Simulation summary

Formula & Space group & Functional & Remark & Result \\
\hline
tetragonal Zn$_{2}$SnS$_{4}$ & #82 & r²SCANh & - & total magnetic moment 0.00 μB per formula unit \\
triclinic K$_{2}$SbBrCl$_{5}$ & #2 & HSEsol & - & total spin moment 0.00 μB/formula unit \\
hexagonal B$_{13}$C$_{3}$N$_{12}$ & #174 & r²SCAN & - & net moment 0.00 μB/formula unit \\
Mn2Fe5Co & P-6m2 & PBEsol & doubtful & net moment m per formula unit 0.22 Bohr magnetons \\
monoclinic Ni$_{5}$O$_{6}$ & #12 & r²SCAN & - & total magnetic moment 0.00 μB/formula unit \\
hexagonal La$_{3}$Ru$_{7}$ & #187 & r²SCAN & the magnetic order is undecided & magnetic moment 1.45 μB per formula unit \\
cubic RbEu$_{3}$F$_{10}$ & #225 & r²SCAN & - & total magnetic moment 18.00 μB per formula unit \\
tetragonal SrCdHf$_{2}$O$_{6}$ & #137 & r²SCAN & - & magnetic moment 0.00 μB/formula unit \\
orthorhombic KNiNp$_{2}$S$_{4}$ & #63 & r²SCAN & - & magnetic moment 7.00 μB per formula unit \\
tetragonal ScNbMnFe & #131 & r²SCAN & another spin order may be lower & total spin moment 2.38 μB/formula unit \\
triclinic Li$_{2}$SrPuBr$_{8}$ & #2 & r²SCAN+U & - & magnetic moment 4.00 μB/formula unit \\
rhombohedral MgCN$_{2}$ & #166 & HSE06 & - & magnetic moment per formula unit 0.00 μB \\
triclinic CaAs$_{3}$ & #2 & r²SCAN & - & magnetic moment per formula unit 0.00 μB \\
Mg2Fe3Ga & R-3m & MS-PBEl & another spin order may be lower & magnetic moment per formula unit 6.88 μB \\
MgIn2Se4 & R-3m & r²SCAN & - & net magnetic moment 0.00 μB per formula unit \\
tetragonal Rb$_{4}$Pd$_{2}$O(AsO$_{4}$)$_{2}$ & #84 & vdW-DF-cx & - & net moment 0.00 μB/formula unit \\
Y2GaSi2 & Immm & r²SCAN & - & total magnetic moment per formula unit 0.00 μB \\
orthorhombic Y$_{4}$Co$_{3}$Ni & #25 & r²SCAN & - & net moment m per formula unit 0.00 Bohr magnetons \\
trigonal MnGa$_{2}$S$_{4}$ & #164 & r²SCAN+rVV10 & not the ground state & net moment per formula unit 5.00 μB \\
Ba3NiO4 & R-3c & PBEsol+SOC & - & net moment 1.99 μB/formula unit \\
La2Co2O5 & Pnma & r²SCAN+U & - & magnetic moment 0.00 μB/formula unit \\
monoclinic Ca$_{2}$Cu$_{5}$O$_{7}$ & #10 & r²SCAN+U+rVV10 & - & total spin moment 0.00 μB per formula unit \\
La2FeIr4Ge3 & P-4m2 & r²SCAN & - & net magnetic moment 0.00 μB per formula unit \\
RbHgF3 & P63/mmc & r²SCAN & - & total spin moment 0.00 μB/formula unit \\